Task: estimate the r2SCAN+rVV10 result for Bi4ZnBa4 (P4_2/nmc, #137).
Answer: shortest Zn–Bi bond length 2.79 Å and shortest Ba–Zn bond length 3.40 Å

Task: estimate the DFT (r2SCAN) result for MgAgGa2 (P4/mmm).
Answer: NN Ga–Ga separation 2.87 Å and shortest Mg–Ag bond length 2.87 Å

Q: What does DFT (r2SCAN) give for GaNb2Hf (Cmcm, #63)?
A: The NN Nb–Nb separation is 2.74 Å, the shortest Nb–Ga bond length is 2.77 Å and the shortest Hf–Ga bond length is 2.80 Å.

Task: estimate the DFT (r2SCAN) result for Sn2Rh4SrBa (P-6m2, #187).
Answer: shortest Rh–Sn bond length 2.66 Å, shortest Sr–Rh bond length 3.03 Å and shortest Ba–Rh bond length 3.20 Å